Calculated properties

Compound, Symmetry, Case, Method, Remark, Result
Sc2CuZn, Fm-3m, (100) surface, r²SCAN+rVV10, -, surface energy per unit area 1.87 J/m2
F-43m TaRuSb(110) with an I4/mmm Ba2ZrO4(001) overlayer, -, -, r²SCAN+rVV10 with HSE06 band edges, -, band offset VBM(film) − VBM(substrate) -4.22 eV; band offset CBM(film) − CBM(substrate) -0.85 eV
tetragonal AgAuCuPt, #99, -, DFT-r2SCAN, -, bulk modulus B_0 163 GPa
monoclinic DyRb3Sc2Te6, #12, -, r²SCAN+rVV10, -, splitting of the top two valence bands 0.00 eV
triclinic K12PdS30Ti11, #1, -, r²SCANh, -, calculated E_g (with SOC) 1.30 eV; density 2.62 g/cm3; decomposition energy (negative if stable) 47 meV per atom
P63mc cadmium selenide (11-20) with a Fd-3m carbon(110) overlayer, -, -, r²SCAN+rVV10 with HSE06 band edges, -, band offset VBM(film) − VBM(substrate) 0.205 eV; band offset CBM(film) − CBM(substrate) 4.05 eV
CaFeSi2, Cmcm, at 5 GPa, PBEsol+DMFT, -, maximum long-time d-shell magnetic moment in the paramagnetic phase 0.469 μB; maximum short-time (τ = 0) d-shell moment 1.686 μB; quasiparticle mass enhancement 1/Z 1.456
orthorhombic CuLuS2, #62, -, DFT-r2SCAN, -, average longitudinal optical (LO) phonon energy 33 meV
trigonal MgPb2Se3, #164, under biaxial strain of -1.2% in the (0001) plane, DFT-r2SCAN, -, electron band mass 0.25 mₑ
Fm-3m lead selenide (110) with a Pnma nickel germanide (101) overlayer, -, -, r²SCAN+rVV10, -, smallest cross-interface atomic separation 2.38 angstrom; interface dipole barrier 0.320 eV
Zr5Cd, Cmmm, -, DFT-PBEsol, -, G_H 33.05 GPa; polycrystalline Young's modulus (Hill) 89.22 GPa; Poisson's ratio from the Hill-averaged bulk and shear moduli 0.350; polycrystalline longitudinal sound velocity 4.437 km s⁻¹; polycrystalline transverse sound velocity 2.133 km s⁻¹; Debye temperature from elastic constants 256.1 K
monoclinic MgMn3SeTe3, #5, -, DFT (LDA), -, E_f -0.04 eV per atom
tetragonal AlRe2, #139, -, BLYP, doubtful, avg. Fermi velocity v_F 4.515 10⁵ m/s
rhombohedral As4Ga4SZn, #160, "V_{Zn}, optimal growth conditions for forming the defect", r²SCAN with HSE06 band edges, -, defect formation energy E^f for a mid-gap Fermi level 0.39 eV
a-Si0.74Mg0.26O1.74, -, -, r²SCAN with HSE06's shift, a learned potential made the glass, calculated Tauc gap 6.373 eV; index of refraction at 633 nm 1.525
orthorhombic Ba2F8Zr, #62, -, DFT-r2SCAN, -, V/N 14.7 Å³/atom